{"formula": "Tl2VF6", "sg": "C2/m", "xc": "r2SCAN+U", "spontaneous magnetization [T]": 0.081}
{"formula": "MnFeIrGa", "sg": "F-43m", "xc": "r²SCAN", "spontaneous magnetization [T]": 1.50, "P(E_F) [%]": -59}
{"formula": "AgV2F12", "sg": "P-1", "xc": "r2SCAN+rVV10", "spontaneous magnetization [T]": 0.061}
{"formula": "Fe3Ni2Pt4", "sg": "C2/m, No. 12", "xc": "r²SCAN", "spontaneous magnetization [T]": 1.21, "P(E_F) [%]": -58}
{"formula": "Rb3K2OsO6", "sg": "C2/m, No. 12", "xc": "r²SCAN", "spontaneous magnetization [T]": 0.055}
{"formula": "CsSrTiI6", "sg": "P1, No. 1", "xc": "r2SCAN+U+rVV10", "spontaneous magnetization [T]": 0.031}
{"formula": "Ba2CuMgMo2F14", "sg": "C2/c", "xc": "r2SCAN+U", "spontaneous magnetization [T]": 0.21}
{"formula": "Cs2Ac2PuO6", "sg": "C2/m, No. 12", "xc": "r²SCAN", "spontaneous magnetization [T]": 0.18}
{"formula": "SrPdNpSe3", "sg": "P21/m, No. 11", "xc": "r2SCAN+rVV10", "spontaneous magnetization [T]": 0.26, "P(E_F) [%]": 54}
{"formula": "Na3Np3PuS8", "sg": "R-3m", "xc": "r²SCAN", "spontaneous magnetization [T]": 0.49, "P(E_F) [%]": 100}
{"formula": "Cs4KCd3F12", "sg": "Im-3m, No. 229", "xc": "r²SCAN", "spontaneous magnetization [T]": 0.031, "P(E_F) [%]": -99}
{"formula": "Mn3Sn2V(PO4)6", "sg": "R3, No. 146", "xc": "r2SCAN+U", "spontaneous magnetization [T]": 0.36}
{"formula": "Co6Ge2P", "sg": "P-62m, No. 189", "xc": "r²SCAN", "spontaneous magnetization [T]": 0.62, "P(E_F) [%]": -52}
{"formula": "Ta6FeGa2", "sg": "P-62m, No. 189", "xc": "r²SCAN", "spontaneous magnetization [T]": 0.026, "P(E_F) [%]": 2}
{"formula": "Ba10In2N3", "sg": "C2/m", "xc": "r2SCAN+rVV10", "spontaneous magnetization [T]": 0.024, "P(E_F) [%]": 72}
{"formula": "Mn6O7F5", "sg": "Amm2, No. 38", "xc": "r2SCAN+U", "spontaneous magnetization [T]": 0.061}